crystal  space group  functional  result
orthorhombic FeNZr3  #63  r²SCAN  Fe-site V_zz 3.14 ×10²¹ V/m²; Fe-site field-gradient asymmetry parameter 0.84; N-site V_zz 0.64 ×10²¹ V/m²; N-site field-gradient asymmetry parameter 0.44; absolute value of the nuclear quadrupole coupling constant of nitrogen 0.316 MHz; highest pure quadrupole resonance frequency of nitrogen 0.272 MHz
rhombohedral Cr3PdS6  #148  r²SCAN  S-site V_zz 7.89 ×10²¹ V/m²; S-site field-gradient asymmetry parameter 0.20; absolute value of the nuclear quadrupole coupling constant of sulfur 13.2 MHz; highest pure quadrupole resonance frequency of sulfur 6.66 MHz
orthorhombic I2InLi  #62  r2SCAN+rVV10  Li-site V_zz 0.037 ×10²¹ V/m²; Li-site field-gradient asymmetry parameter 0.56; absolute value of the nuclear quadrupole coupling constant of lithium 0.036 MHz; highest pure quadrupole resonance frequency of lithium 0.019 MHz; In-site V_zz 3.33 ×10²¹ V/m²; In-site field-gradient asymmetry parameter 0.02
tetragonal CuGeInSe4  #82  r2SCAN+rVV10  Cu-site V_zz 0.105 ×10²¹ V/m²; Cu-site field-gradient asymmetry parameter 0.00; absolute value of the nuclear quadrupole coupling constant of copper 0.558 MHz; highest pure quadrupole resonance frequency of copper 0.279 MHz; In-site V_zz 0.56 ×10²¹ V/m²; In-site field-gradient asymmetry parameter 0.00
monoclinic O10TeV2Zn3  #14  r²SCAN  Te-site V_zz -49.8 ×10²¹ V/m²; Te-site field-gradient asymmetry parameter 0.31
monoclinic CaK5P4Ta  #9  r2SCAN+rVV10  Ca-site V_zz -2.77 ×10²¹ V/m²; Ca-site field-gradient asymmetry parameter 0.50; absolute value of the nuclear quadrupole coupling constant of calcium 2.73 MHz; highest pure quadrupole resonance frequency of calcium 0.570 MHz; Ta-site V_zz 4.07 ×10²¹ V/m²; Ta-site field-gradient asymmetry parameter 0.87
monoclinic C5H9ClN6O2  #4  r2SCAN+rVV10  Cl-site V_zz 1.58 ×10²¹ V/m²; Cl-site field-gradient asymmetry parameter 0.89; absolute value of the nuclear quadrupole coupling constant of chlorine 3.13 MHz; highest pure quadrupole resonance frequency of chlorine 1.76 MHz
orthorhombic CuHfInSeTe2  #63  r2SCAN+rVV10  Te-site V_zz 8.51 ×10²¹ V/m²; Te-site field-gradient asymmetry parameter 0.25; Se-site V_zz -3.65 ×10²¹ V/m²; Se-site field-gradient asymmetry parameter 0.74